Simulation summary

r2SCAN+U gives VLi2F6 in P42/mnm a magnetic moment on the vanadium atom of 0.78 μ_B.